First-principles data

formula, space group, case, theory, remark, result
ordered Hg0.125Cd0.875Te, "F-43m, #216", electron self-trapping, r2SCAN+rVV10, no self-trapped carrier was found, E_trap 0.00 eV
In4Sc2O9, "P-3c1, #165", self-trapped hole (STH), DFT-r2SCAN, -, E_trap 0.29 eV; level energy relative to the VBM (E − E_VBM) 1.21 eV; lattice distortion energy 0.92 eV; barrier height for site-to-site hopping 0.13 eV
Ga4HgP4Se, "R3m, #160", electron self-trapping, DFT-r2SCAN, no self-trapped carrier was found, E_trap 0.00 eV
Zn2HgMgSe4, "I-42m, #121", self-trapped hole (STH), r2SCAN+rVV10, no self-trapped carrier was found, E_trap 0.00 eV